DFT results

Crystal  Symmetry  Theory  Result
La2MnTiS6  P21/c, No. 14  r2SCAN and HSE06  frequency ω of the strongest infrared-active mode 120 cm⁻¹; IR intensity of the most intense mode 1252 km/mol; total infrared absorption intensity 10049 km/mol; highest polar longitudinal optical phonon frequency 392 cm⁻¹
AgGa5Te8  C2, No. 5  HSE06 with spin–orbit coupling  thermopower of the undoped material at 300 K assuming DOS-proportional scattering -787 μV/K; thermopower of the undoped material at 600 K assuming DOS-proportional scattering -455 μV/K; thermopower of the undoped material at 900 K assuming DOS-proportional scattering -320 μV/K